First-principles data

[r2SCAN+U] trigonal FeTiB2O6 (P-3, no. 147): volume of the unit cell (10 atoms) = 110.5 Å³
[DFT-r2SCAN] rhombohedral ScMg2SbO6 (R3, no. 146): volume of the unit cell (hexagonal axes, 30 atoms) = 330.6 Å³
[r2SCAN+rVV10] orthorhombic PtRb2Sb2 (Cmcm, no. 63): volume of the unit cell = 698.0 Å³, number of atoms in the cell = 20, volume per atom = 34.90 Å³
[DFT-PBEsol] Ba5In4Te4S7 (Imm2): volume of the unit cell = 1231 Å³, number of formula units Z = 2
[r2SCAN+rVV10] rhombohedral Al2MgSe4 (R-3m, no. 166): volume of the unit cell (hexagonal axes, 21 atoms) = 501.7 Å³, volume per atom = 23.89 Å³
[DFT-r2SCAN] rhombohedral In2CdBiO6 (R3, no. 146): volume of the unit cell (hexagonal axes) = 409.8 Å³, number of atoms in the cell = 30
[HSE06+D3] yellow-phase RbSnI3 (Pnma): volume of the unit cell (20 atoms) = 792.6 Å³, volume per atom = 39.63 Å³
[DFT-r2SCAN] cubic Au3Na4CsF12 (Im-3, no. 204): volume of the unit cell (Z = 2) = 595.2 Å³, volume per atom = 14.88 Å³
[DFT-r2SCAN] tetragonal ZnThAsN (P4/nmm, no. 129): volume of the unit cell = 151.6 Å³, number of formula units Z = 2
[DFT-HSE06] Bi2Te4O11 (C2/c): volume of the unit cell = 1100 Å³, number of formula units Z = 4, volume per atom = 16.17 Å³
[DFT-r2SCAN] orthorhombic NiCoCr4B4 (Pmmm, no. 47): volume of the unit cell = 86.42 Å³, number of formula units Z = 1, volume per atom = 8.643 Å³
[r2SCAN+rVV10] monoclinic LuNaCl4 (P2/c, no. 13): volume of the unit cell = 309.6 Å³, number of formula units Z = 2
[PET-OMat-S (machine-learned potential)] rhombohedral RuBi2ScO6 (R3, no. 146): volume of the unit cell (hexagonal axes) = 402.6 Å³, number of atoms in the cell = 30
[DFT-r2SCAN] rhombohedral Co4Sb4TeSe3 (R3, no. 146): volume of the unit cell (hexagonal axes) = 672.3 Å³, number of formula units Z = 3
[DFT-HSE06] orthorhombic Ru2NbTa (Imma, no. 74): volume of the unit cell = 249.6 Å³, number of atoms in the cell = 16
[DFT-r2SCAN] trigonal ZnHgCd4Se6 (P3m1, no. 156): volume of the unit cell = 335.3 Å³, number of formula units Z = 1
[SOGGA11] hexagonal CuLiV4C2 (P-6m2, no. 187): volume of the unit cell (Z = 1) = 101.1 Å³
[HSE06+D3] K2NiF4-type ZrBa2S4: volume of the unit cell = 373.8 Å³, number of atoms in the cell = 14
[DFT-r2SCAN] trigonal Ga7Y2 (P-3m1, no. 164): volume of the unit cell (Z = 1) = 170.0 Å³
[DFT-r2SCAN] gray tin (elemental tin): volume of the unit cell = 283.2 Å³, number of atoms in the cell = 8, volume per atom = 35.40 Å³
[rSCAN] RhPb2 (Fm-3m): volume of the unit cell = 290.5 Å³, number of atoms in the cell = 12, volume per atom = 24.20 Å³
[r2SCAN+U] rhombohedral CrBi2TlO6 (R3, no. 146): volume of the unit cell (hexagonal axes) = 413.1 Å³, number of formula units Z = 3
[DFT-HSE06] Na2Pb2S3 (C2/m): volume of the unit cell = 404.9 Å³, number of formula units Z = 2, volume per atom = 28.92 Å³
[rev-vdW-DF2] cubic SnSi5N8 (F-43m, no. 216): volume of the unit cell = 515.5 Å³, number of formula units Z = 4